Simulation summary

[r2SCAN+rVV10 shifted to the HSE06 gap] C17H19NO3 (space group P21): real part of the refractive index at 589 nm with the electric field 33° off the a axis = 1.75, refractive index at 589 nm at 47° to the c axis = 1.91, n (E ∥ b, λ = 589 nm) = 1.94
[r2SCAN+rVV10, against HSE06's band edges] Mg₃CdTe₄ (space group No. 215), silver interstitial (Agᵢ): donor level below the CBM = 0.15 eV, trap depth of the deepest defect level, relative to the nearest band edge = 0.15 eV
[PBEsol] TiMo₃ (space group No. 71): atomic volume = 15 Å^3/atom
[r2SCAN] TiNi₂ (space group No. 63), +2% uniaxial strain along [010], other dimensions held: avg. NN distance rNN = 2.462 Å, shortest center-to-vertex distance in the Ni coordination polyhedron = 2.462 Å, first-shell Ni bond distance (max.) = 2.813 Å
[r2SCAN] La2In3Ga (space group Pmm2): ΔHf = -0.7 eV per atom
[r2SCAN] CaY4S7 (space group Cm): K0 = 74 GPa
[r2SCAN+D3(BJ)] stibnite-type Bi₂S₃, +2.4% shear strain between [010] and [100]: lowest zone-center optical phonon frequency (negative if imaginary) = 18.69 cm^-1
[r2SCAN+rVV10] cubic Ge(110) covered by tetragonal Rb₂HgO₂(001), coincidence cell 3: work of separation = 0.226 J m⁻², closest atomic contact across the interface = 3.49 Å, interfacial dipole = -1.87 eV
[r2SCAN] BaAu₄Ge₂ (space group No. 12): asymmetry parameter of the electric field gradient at Ba = 1, magnitude of the Ba quadrupole coupling constant = 21.3 MHz, highest ν_NQR(Ba) = 12.3 MHz, electric field gradient Vzz at Ge = 8.18 ×10²¹ V/m², asymmetry parameter of the electric field gradient at Ge = 0.05
[r2SCAN] Zr₂CrN (space group No. 166): mass per unit volume = 6.135 g/cc, avg. NN distance rNN = 2.467 Å, lattice constant a = 3.226 Å, length of lattice vector c = 22.39 Å, ⟨dNN⟩ (Cr site, 12-fold coordination) = 3.147 Å
[the Boltzmann equation for a metal (r2SCAN, scaled by Ziman's formula, with PBEsol's spin-orbit correction)] ZrAuZn₂ (space group No. 63): electrical resistivity due to phonon scattering at 77 K in the Ziman approximation, using r2SCAN with any correction for spin-orbit interaction = 5.37 μΩ-cm
[PET-OMAD-S (machine-learned potential)] millerite (NiS) (space group No. 160): Hill shear modulus = 62.64 GPa, Young's modulus E in the Hill approximation = 164.0 GPa, elastic modulus C11 = 233.0 GPa, elastic modulus C12 = 82.37 GPa, elastic modulus C13 = 110.3 GPa, elastic modulus C33 = 216.9 GPa